According to r2SCAN, Ni7PtCu [Fmm2, #42] has a unit cell volume (Z = 4) of 405.6 Å³.

According to r2SCAN, chalcopyrite ZnSiSb2 has a unit cell volume (16 atoms) of 439.3 Å³.

According to r2SCAN-L, Pd3Cd [Pm-3m, #221] has a unit cell volume (Z = 1) of 65.06 Å³.

According to MACE-MPA-0 (machine-learned potential), SnSiO4 [C2, #5] has a unit cell volume of 470.6 Å³ and a number of formula units Z of 4.